Simulation summary

[r2SCAN+D3] tetragonal BaCe₃O₄Cl₄ (space group P4mm): mass density = 5.47 g/cm^3, density of states at the Fermi energy = 0.95 per eV per atom
[r2SCAN meta-GGA] zinc blende cadmium selenide: mass density = 5.52 g/cm^3, E_hull (compound itself excluded from the hull) = -416 meV/atom, cohesive energy of the solid = 2.56 eV per atom [measured: density = 5.67 g/cm³ (zincblende); CdSe (P63mc): cohesive energy = 484 kJ/mol (heats of formation)]
[DFT (PBE)] hexagonal SrHgO₂ (space group P6₃/mmc): mass density = 6.36 g/cm^3, cohesive energy of the solid = 3.72 eV per atom
[r2SCAN meta-GGA] EuRh2Cd2 (space group I4/mmm): mass density = 9.12 g/cm^3, cohesive energy of the solid = 3.30 eV per atom, density of states at the Fermi energy = 1.04 per eV per atom
[r2SCAN+rVV10] monoclinic calcium chlorite (space group C2/m): mass density = 2.58 g/cm^3, E_hull (compound itself excluded from the hull) = 321 meV/atom, cohesive energy of the solid = 3.24 eV per atom [measured: Ca(ClO2)2 (phase not stated): density = 2.71 g/cm³ (298 K)]
[r2SCAN+rVV10] tetragonal silver gallium telluride (space group I-42d): mass density = 5.96 g/cm^3, E_hull (compound itself excluded from the hull) = -25 meV/atom, cohesive energy of the solid = 3.10 eV per atom [measured: density = 6.05 g/cm³ (chalcopyrite, X-ray), cohesive energy = 2.81 eV per atom (heat of atomization)]
[r2SCAN+U] Ca4MnO5 (space group Immm): mass density = 3.72 g/cm^3, E_hull (compound itself excluded from the hull) = 16 meV/atom
[r2SCAN meta-GGA] Rh3Be5Si (space group Amm2): mass density = 6.70 g/cm^3, E_hull (compound itself excluded from the hull) = 217 meV/atom, cohesive energy of the solid = 4.85 eV per atom, density of states at the Fermi energy = 0.30 per eV per atom